{"compound": "Zr2SbSe6", "space_group": "P-31m", "method": "r2SCAN+rVV10", "unit cell volume [Å³]": 236.8, "number of formula units Z": 1, "volume per atom [Å³]": 26.31}
{"compound": "ZrAgZn2", "space_group": "F-43m", "method": "DFT-HSE06", "unit cell volume (16 atoms) [Å³]": 274.0, "volume per atom [Å³]": 17.12}
{"compound": "Ni₂GeSi₃", "space_group": "P4̄m2", "method": "DFT-r2SCAN", "unit cell volume [Å³]": 81.54, "number of formula units Z": 1}
{"compound": "InGaBN₃", "space_group": "Cm", "method": "PET-OMAD-S+D3(BJ) (machine-learned potential)", "unit cell volume (12 atoms) [Å³]": 122.4}
{"compound": "molybdenum diarsenide", "space_group": "P2₁", "method": "DFT-r2SCAN", "unit cell volume (Z = 2) [Å³]": 102.6}
{"compound": "sodium triborate", "space_group": "P2₁/c", "method": "r2SCAN+rVV10", "unit cell volume (108 atoms) [Å³]": 1169}
{"compound": "Cr₅Cu", "space_group": "P2/m", "method": "DFT-r2SCAN", "unit cell volume [Å³]": 68.31, "number of formula units Z": 1}
{"compound": "Ni₇Ir₃", "space_group": "C2/m", "method": "DFT-r2SCAN", "unit cell volume (Z = 2) [Å³]": 237.0}
{"compound": "Ti₄C₂SbP", "space_group": "P6̄m2", "method": "DFT-PBEsol", "unit cell volume (8 atoms) [Å³]": 106.9, "volume per atom [Å³]": 13.36}
{"compound": "SrMgS₂O₈", "space_group": "P3̄m1", "method": "MS-B86bl", "unit cell volume [Å³]": 165.8, "number of formula units Z": 1}
{"compound": "In4AuSb5", "space_group": "R3m", "method": "PET-OMat-S (machine-learned potential)", "unit cell volume (hexagonal axes) [Å³]": 1051, "number of atoms in the cell": 30}
{"compound": "Sn₆STe₅", "space_group": "C2/m", "method": "DFT-PBEsol", "unit cell volume (24 atoms) [Å³]": 713.4}